Computed values

[r2SCAN] Fe5Zr3P4 in Pm: net magnetization = 0.00 μ_B/atom
[r2SCAN+rVV10] Tl4SeS2 in Cmcm: ε2^inter(0.5 eV) = 6.9, ε2^inter(0.75 eV) = 6.0, ε2^inter(1 eV) = 7.6, ε2^inter(1.25 eV) = 5.9, ε2^inter(1.5 eV) = 6.9, ε2^inter(2 eV) = 8.3
[PET-OMAD-S (machine-learned potential)] ZnCd3Se3Te in Cm (remark: without LO-TO splitting): highest optical phonon frequency at Γ = 195 cm-1
[r2SCAN+rVV10] rhombohedral LaCuO2(01-12) on orthorhombic BaCu4S3(011): work of separation = 0.931 J m-2, smallest cross-interface atomic separation = 1.98 Å, interfacial dipole energy = -0.790 eV